Calculated properties

Formula  Space group  Case  Method  Remark  Result
YB  R$\bar{3}$m  -  r2SCAN  -  electrical resistivity of a square nanowire 8 nm wide at 300 K (r2SCAN, with any SOC correction) 47.0 μΩ·cm; τ$_{Drude}$ (300 K, r2SCAN, SOC-corrected where applicable) 6.6 fs; electrical resistivity due to phonon scattering at 77 K in the Ziman approximation, using r2SCAN with any correction for spin-orbit interaction 5.55 μΩ·cm; Drude plasma energy at the r2SCAN level, with any correction for the spin-orbit interaction 4.16 eV; temperature coefficient of the phonon-limited resistivity at 300 K (r2SCAN, with any spin-orbit correction) 0.399 % per K; electrical resistivity anisotropy ratio (max/min) 1.53
WAs$_{2}$  P6$_{3}$/mmc  -  r2SCAN  -  V/N 19.3 Å³/atom
Zn3PI3  Pm  -3.6% uniaxial strain along [100]  PBEsol  -  min. optical phonon freq. at Γ (imag. as negative) 34.44 1/cm; mean electronic dielectric constant ε$_{∞}$ 6.264; n$_{∞}$ (orientational average) 2.503
Cmc2$_{1}$ Si$_{2}$N$_{2}$O(110) covered by Cmc2$_{1}$ Zn$_{2}$PN$_{3}$(100)  -  -  r2SCAN+rVV10  -  interfacial work of separation 2.88 J/m²; closest atomic contact across the interface 1.78 Å; dipole-induced potential shift at the interface -1.35 eV
monoclinic HfO$_{2}$  -  defect pair of an Al dopant on a Hf site and a F dopant on an O site  HSE06  the host may rearrange around Al_Hf–F_O(+2)  (2+/+) CTL above the VBM 0.23 eV; (2+/+) CTL below the CBM 5.45 eV
Y$_{2}$Cu$_{5}$Zn$_{5}$  Pmmm  -  r2SCAN  -  ε′(633 nm) -11; optical dielectric constant (imaginary part, 633 nm) 8.2
Hf$_{4}$AlP  I422  -  the Boltzmann equation for a metal (r2SCAN, scaled by Ziman's formula, with PBEsol's spin-orbit correction)  -  electrical resistivity due to phonon scattering at 77 K in the Ziman approximation, using r2SCAN with any correction for spin-orbit interaction 5.41 μΩ·cm
K$_{2}$PbSeTe  P2$_{1}$/m  -  PET-OMat-S+D3(BJ) (machine-learned potential)  -  shear modulus (VRH average) 7.81 GPa; polycrystalline Young's modulus (Hill) 19.78 GPa; ν$_{H}$ 0.267; polycrystalline longitudinal sound velocity 2.450 km/s; transverse elastic wave velocity in the polycrystal 1.382 km/s; Debye temperature Θ$_{D}$ from the average sound velocity 133.8 K
BaRhZn$_{2}$  R$\bar{3}$m  -  PBEsol  -  min. optical phonon freq. at Γ (imag. as negative) 49.97 1/cm
Pd4Cu  I4/mmm  -  PBEsol  -  V/N 13.9 Å³/atom
Cd4Te3Se  Pmm2  -  HSE06  -  calculated smallest direct band-gap energy E$_{g}$,dir 1.39 eV; calculated SOC-corrected band gap 1.15 eV
CuAg$_{4}$Ga$_{2}$  Cmmm  -  r2SCAN  -  formation energy from the elements 0.05 eV/atom
LaCu$_{2}$ScO$_{2}$Se$_{2}$  P4mm  -  HSE06  -  ion-clamped dielectric constant 7.12; refr. index 2.67; linear birefringence 0.181; normal-incidence reflectance below the band gap 0.207; electronic polarizability 21.2 Å³ per formula unit
CdGeN$_{2}$  I$\bar{4}$2d  C dopant on a N site  r2SCAN with HSE06 band edges  -  number of singly occupied orbitals in the +3 charge state 0.00; number of singly occupied orbitals in the +2 charge state 1; number of singly occupied orbitals in the +1 charge state 0.00; number of singly occupied orbitals in the 0 charge state 1; number of singly occupied orbitals in the -1 charge state 0.00
Y8RuPd2  C2/m  -  r2SCAN  -  occupation n_4d per Y atom 2.0; occupied Y 4d band center relative to the Fermi level -1.41 eV; occupation n_4d per Ru atom 7.5; occupied Ru 4d band center relative to the Fermi level -1.87 eV; occupation n_4d per Pd atom 9.2; occupied Pd 4d band center relative to the Fermi level -3.38 eV
HgC$_{4}$N$_{2}$H$_{4}$Cl$_{2}$  C2/m  negative charge carriers (e⁻)  r2SCAN with spin–orbit coupling  -  S at carrier concentration 1e+18 cm⁻³ and T = 300 K -568 μV/K; S at carrier concentration 1e+19 cm⁻³ and T = 300 K -371 μV/K; S at carrier concentration 1e+20 cm⁻³ and T = 300 K -184 μV/K; S at carrier concentration 1e+21 cm⁻³ and T = 300 K -52 μV/K